Computed values

formula & symmetry & method & result \\
\hline
BiGaSeO6 & P312 & HSE06 & shear modulus (VRH average) 73.28 GPa; polycrystalline Young's modulus (Hill) 190.6 GPa; C11 296.7 GPa; C12 137.9 GPa; C13 96.23 GPa; C33 212.4 GPa \\
Sn2GeSi7 & Imm2 & PBEsol & shear modulus (VRH average) 46.78 GPa; polycrystalline Young's modulus (Hill) 116.6 GPa; Poisson's ratio (Voigt–Reuss–Hill average) 0.247; H$_V$ (empirical estimate) 7.064 GPa; longitudinal acoustic velocity (polycrystalline average) 6.141 km/s; polycrystalline transverse sound velocity 3.562 km/s \\
K$_2$Bi$_2$O$_5$ & P1, #1 & r2SCAN & shear modulus (VRH average) 15.12 GPa; polycrystalline Young's modulus (Hill) 38.20 GPa; Γ-point frequency of the computational cell's topmost phonon branch 628.8 cm-1; Poisson's ratio (Voigt–Reuss–Hill average) 0.264; longitudinal acoustic velocity (polycrystalline average) 2.941 km/s; polycrystalline transverse sound velocity 1.667 km/s \\
InGaSb2 & I-42d & PET-MAD-S 1.6 (machine-learned potential) & shear modulus (VRH average) 24.58 GPa; polycrystalline Young's modulus (Hill) 62.31 GPa; C11 67.18 GPa; C12 33.85 GPa; C13 33.55 GPa; C33 65.32 GPa \\